Cu2 Ga1 In1 S4 (space group I$\bar{4}$, tetragonal) | PET-OMAD-S (machine-learned potential) | coefficient of linear expansion at 300 K averaged over the three principal axes: 7.341 ppm/°C | thermodynamic Grüneisen parameter γ$_{th}$ at 300 K: 0.881 | heat capacity C$_{p}$ at 300 K: 182.72 J/(mol K) | entropy at 298.15 K: 257.12 J/(mol K)
In5 La1 Ru1 (space group P4/mmm, tetragonal) | r²SCAN | hull distance: 3 meV atom⁻¹ | cohesion energy: 3.61 eV per atom | density of states at the Fermi energy: 0.37 per eV per atom | unrenormalised electronic heat capacity coefficient: 6.02 mJ/(mol K²) | D$_{calc}$: 7.96 g cm⁻³